Simulation summary

ScZrAsP (P4/mmm) was studied in r2SCAN meta-GGA, where its N(EF) equals 0.34 per eV per atom.